DFT results

PBEsol+DMFT predicts that Mo4Zr (I4/m) has a Sommerfeld coefficient γ of 6.900 mJ/(mol K²). r2SCAN meta-GGA predicts that barium titanium sulfide (BaTi$_{10}$S$_{16}$) (P$\bar{1}$) has an energy above the convex hull of 0.0 meV atom⁻¹, a cohesive energy of 5.27 eV/atom, a density of states at the Fermi level of 0.38 per eV per atom, a bare Sommerfeld coefficient of 24.0 mJ/(mol K²) and a theoretical density of 3.57 g cm⁻³. r2SCAN meta-GGA gives Y2Rh3Pt (R-3m) an energy above the convex hull of 0.0 meV atom⁻¹, a cohesive energy of 5.93 eV/atom, a density of states at the Fermi level of 0.65 per eV per atom, a bare Sommerfeld coefficient of 9.18 mJ/(mol K²), a theoretical density of 10.59 g cm⁻³ and a formation energy per atom including spin-orbit coupling of -0.888 eV/atom. harmonic phonons (r2SCAN+U, with PBEsol+U's Born charges) gives BaU2O6 (P4/mmm) a first phononic bandgap edge ratio f$_{upper}$/f$_{lower}$ from r2SCAN+U (1 when there is no gap) of 1.42, a zero-point energy (r2SCAN+U) of 48.6 meV atom⁻¹, a r2SCAN+U vibrational entropy S$_{vib}$ at 298 K of 234.9 J/(mol K) and a harmonic lattice specific heat at T = 298 K at the r²SCAN+U level of 192.6 J/(mol K). a learned potential, harmonic, on a structure that the potential relaxed and DFT didn't predicts that Sr3LaO4 (Pm-3m) has an upper-to-lower edge frequency ratio of the lowest phonon band gap (machine-learning potential, 1 if no gap) of 1.06, a ZPE (MLIP) of 42.0 meV atom⁻¹ and a S$_{vib}$ (298 K, MLIP) of 212.8 J/(mol K). r2SCAN meta-GGA predicts that SrCaAg2 (Pmma) has an energy above the convex hull of 9 meV atom⁻¹, a cohesive energy of 2.69 eV/atom, a density of states at the Fermi level of 0.62 per eV per atom, a bare Sommerfeld coefficient of 5.88 mJ/(mol K²) and a theoretical density of 4.87 g cm⁻³. r2SCAN meta-GGA gives NiCuZnAl (F-43m) an energy above the convex hull of 67 meV atom⁻¹, a cohesive energy of 3.73 eV/atom, a density of states at the Fermi level of 0.32 per eV per atom, a bare Sommerfeld coefficient of 3.00 mJ/(mol K²) and a theoretical density of 7.35 g cm⁻³. PBEsol+DMFT predicts that iron diboride (FeB2) (P6/mmm) has a Sommerfeld coefficient γ of 9.273 mJ/(mol K²). r2SCAN meta-GGA predicts that ytterbium zirconium sulfide (YbZr$_{4}$S$_{8}$) (R$\bar{3}$m) has an energy above the convex hull of 0.0 meV atom⁻¹, a cohesive energy of 5.67 eV/atom, a density of states at the Fermi level of 0.39 per eV per atom, a bare Sommerfeld coefficient of 11.8 mJ/(mol K²), a theoretical density of 4.46 g cm⁻³ and a formation energy per atom including spin-orbit coupling of -1.951 eV/atom. r2SCAN+rVV10 predicts that SnBi$_{2}$Po$_{4}$ (R$\bar{3}$m) has a cohesive energy of 2.78 eV/atom, a density of states at the Fermi level of 0.003 per eV per atom, a bare Sommerfeld coefficient of 0.056 mJ/(mol K²), a theoretical density of 9.10 g cm⁻³ and a formation energy per atom including spin-orbit coupling of -0.078 eV/atom. r2SCAN+U+rVV10 gives α-chromium tetrafluoride (CrF4) a vib. entropy (50 K) of 10.5 J/(mol K), a vib. entropy (100 K) of 33.5 J/(mol K), a vib. entropy (200 K) of 77.5 J/(mol K), a vib. entropy (298 K) of 113.0 J/(mol K), a vib. entropy (600 K) of 188.5 J/(mol K) and a vib. entropy (1000 K) of 249.0 J/(mol K). r2SCAN meta-GGA predicts that lithium tantalum hydride (LiTaH$_{4}$) (P4/mmm) has an energy above the convex hull of 0.0 meV atom⁻¹, a cohesive energy of 3.42 eV/atom, a density of states at the Fermi level of 0.06 per eV per atom, a bare Sommerfeld coefficient of 0.78 mJ/(mol K²), a theoretical density of 7.11 g cm⁻³ and a formation energy per atom including spin-orbit coupling of -0.276 eV/atom. PBEsol+DMFT gives Nb$_{2}$Co$_{8}$NiGa intermetallic (P3m1) a Sommerfeld coefficient γ of 73.42 mJ/(mol K²). Measurements on IrS2 (Pnma) find a cohesive energy of 4.77 eV per atom, a density of 8.43 g/cm³ (300 K) and a formation enthalpy of -33 kcal/mol, or -0.477 eV/atom (298 K). r2SCAN meta-GGA gives iridium disulfide (IrS2) (C2/m) an energy above the convex hull of 49 meV atom⁻¹, a cohesive energy of 4.82 eV/atom, a density of states at the Fermi level of 0.35 per eV per atom, a bare Sommerfeld coefficient of 2.49 mJ/(mol K²), a theoretical density of 8.52 g cm⁻³ and a formation energy per atom including spin-orbit coupling of -0.470 eV/atom. r2SCAN meta-GGA gives BaIr2B2 (I4/mmm) an energy above the convex hull of 0.0 meV atom⁻¹, a cohesive energy of 6.34 eV/atom, a density of states at the Fermi level of 0.23 per eV per atom, a bare Sommerfeld coefficient of 2.70 mJ/(mol K²), a theoretical density of 10.16 g cm⁻³ and a formation energy per atom including spin-orbit coupling of -0.590 eV/atom. r2SCAN meta-GGA predicts that yttrium nickel silicide (YNiSi$_{3}$) (Cmmm) has a heat capacity per unit mass at 300 K of 0.480 J/g·K and an electronic part of the specific heat of 1.0 J/(mol K). r2SCAN meta-GGA predicts that ScTiCo$_{2}$ intermetallic (P4/mmm) has an energy above the convex hull of 33 meV atom⁻¹, a cohesive energy of 4.89 eV/atom, a density of states at the Fermi level of 0.40 per eV per atom, a bare Sommerfeld coefficient of 3.76 mJ/(mol K²) and a theoretical density of 6.10 g cm⁻³. r2SCAN meta-GGA gives La$_{3}$Ni$_{2}$Si$_{2}$N$_{3}$ (I4/mmm) an energy above the convex hull of 0.0 meV atom⁻¹, a cohesive energy of 5.75 eV/atom, a density of states at the Fermi level of 0.37 per eV per atom, a bare Sommerfeld coefficient of 8.8 mJ/(mol K²) and a theoretical density of 6.59 g cm⁻³. PBEsol+DMFT predicts that the (110) facet of hafnium ruthenium germanide (HfRu$_{2}$Ge) (Fm$\bar{3}$m) (4.4 Å thick film) has a Sommerfeld coefficient γ of 7.648 mJ/(mol K²). r2SCAN meta-GGA gives NbPdAl$_{2}$ intermetallic (P4/mmm) an energy above the convex hull of 70 meV atom⁻¹, a cohesive energy of 5.07 eV/atom, a density of states at the Fermi level of 0.35 per eV per atom, a bare Sommerfeld coefficient of 3.36 mJ/(mol K²) and a theoretical density of 6.82 g cm⁻³. r2SCAN meta-GGA gives V$_{6}$FeCo intermetallic (P4/mmm) an energy above the convex hull of 55 meV atom⁻¹, a cohesive energy of 4.75 eV/atom, a density of states at the Fermi level of 0.53 per eV per atom, a bare Sommerfeld coefficient of 9.92 mJ/(mol K²) and a theoretical density of 7.02 g cm⁻³. r2SCAN, harmonic gives scandium hafnium nitride (ScHfN$_{2}$) (R$\bar{3}$m) a ratio of upper to lower edge energy of the lowest-energy phonon gap with the r2SCAN meta-GGA (taken as 1 if gapless) of 1.33, a DFT-r2SCAN zero point energy of 66.3 meV atom⁻¹ and a lattice vibrational entropy (r2SCAN, T = 298 K) of 72.0 J/(mol K). PET-OMAD-S (machine-learned potential) gives TiNb intermetallic (Fd$\bar{3}$m) a lowest ω$_{opt}$(Γ) (< 0 if imaginary) of 112.2 cm^-1, a directionally averaged linear coefficient of thermal expansion (CTE) at 300 K of 12.66 ppm/K, an average Grüneisen parameter at 300 K of 1.946, a C$_{p}$ at 300 K of 49.10 J/(mol K) and a S_298.15 of 78.26 J/(mol K). PBEsol+DMFT predicts that titanium tin platinum telluride (TiSnPtTe$_{6}$) (R3) has a Sommerfeld coefficient γ of 17.514 mJ/(mol K²). r2SCAN meta-GGA predicts that Mg$_{4}$RhZn$_{3}$ intermetallic (P4/mmm) has an energy above the convex hull of 81 meV atom⁻¹, a cohesive energy of 2.31 eV/atom, a density of states at the Fermi level of 0.29 per eV per atom, a bare Sommerfeld coefficient of 5.52 mJ/(mol K²) and a theoretical density of 5.02 g cm⁻³. r2SCAN meta-GGA gives Ca$_{2}$NbO$_{3}$N (Cmc2$_{1}$) a Cv (T = 50 K) of 15.4 J/(mol K), a Cv (T = 100 K) of 52.5 J/(mol K), a Cv (T = 200 K) of 109.2 J/(mol K), a Cv (T = 298 K) of 136.5 J/(mol K), a Cv (T = 600 K) of 162.4 J/(mol K) and a Cv (T = 1000 K) of 170.1 J/(mol K). PET-MAD, harmonic, at constant volume, on a structure that the potential relaxed and DFT didn't predicts that copper tin oxide (Cu$_{4}$SnO$_{4}$) (Immm) has a constant-volume heat capacity C$_{V}$ at 298 K (MLIP, harmonic approximation) of 181.8 J/(mol K). r2SCAN+rVV10 predicts that rubidium scandium chloride (Rb$_{3}$Sc$_{2}$Cl$_{9}$) (R$\bar{3}$c) has a Cv (T = 50 K) of 150 J/(mol K), a Cv (T = 100 K) of 242 J/(mol K), a Cv (T = 200 K) of 309 J/(mol K), a Cv (T = 298 K) of 329 J/(mol K), a Cv (T = 600 K) of 344 J/(mol K) and a Cv (T = 1000 K) of 347 J/(mol K). r2SCAN meta-GGA predicts that cerium nickel phosphide (CeNi$_{2}$P$_{2}$) (I4/mmm) has an energy above the convex hull of 35 meV atom⁻¹, a cohesive energy of 5.08 eV/atom, a density of states at the Fermi level of 0.46 per eV per atom, a bare Sommerfeld coefficient of 5.45 mJ/(mol K²) and a theoretical density of 7.18 g cm⁻³. DFT (PBEsol) predicts that CrB-type yttrium monosilicide (YSi) has a lowest ω$_{opt}$(Γ) (< 0 if imaginary) of 151.1 cm^-1, a directionally averaged linear coefficient of thermal expansion (CTE) at 300 K of 8.803 ppm/K, an average Grüneisen parameter at 300 K of 1.389, a C$_{p}$ at 300 K of 46.66 J/(mol K) and a S_298.15 of 55.96 J/(mol K). r2SCAN+U+rVV10 predicts that KPb2MnBr8 (P2/m) has an energy above the convex hull of 98 meV atom⁻¹, a density of states at the Fermi level of 0.32 per eV per atom, a bare Sommerfeld coefficient of 9.0 mJ/(mol K²), a theoretical density of 4.75 g cm⁻³ and a formation energy per atom including spin-orbit coupling of -1.044 eV/atom. r2SCAN meta-GGA gives La$_{2}$MgCoSn intermetallic (P4/mmm) an energy above the convex hull of 134 meV atom⁻¹, a cohesive energy of 3.86 eV/atom, a density of states at the Fermi level of 0.41 per eV per atom, a bare Sommerfeld coefficient of 4.85 mJ/(mol K²), a theoretical density of 5.97 g cm⁻³ and a formation energy per atom including spin-orbit coupling of -0.354 eV/atom.